formula, space group, theory, unit cell volume (Z = 8) [Å³]
As6MoSn3, P2_1, r2SCAN+rVV10, 1930